Computed values

We ran Stillinger-Weber (force field) on Hg3Zn3S4Te2 (Cm, monoclinic) and found that its bulk modulus B is 73 GPa.
When La2Pt2In (Cmmm, orthorhombic) is calculated with r2SCAN, the bulk modulus B is 80 GPa.
When Cs2GeSe2S (C2/m, monoclinic) is calculated with r2SCAN+rVV10, the bulk modulus B is 16 GPa.
We ran r2SCAN+rVV10 on YMnInSe3 (Cmcm, orthorhombic) and found that its bulk modulus B is 31 GPa.
When Ga2Ti2O7 (P2/m) is calculated with r2SCAN, the bulk modulus B is 188 GPa.
We ran r2SCAN on Ba2IrO4 (I4/mmm, tetragonal) and found that its bulk modulus B is 125 GPa.
We ran r2SCAN on CaAgAuSi2 (I-4m2, tetragonal) and found that its bulk modulus B is 96 GPa.
When HgNi3XeO8 (R-3m, rhombohedral) is calculated with r2SCAN+U, the bulk modulus B is 83 GPa.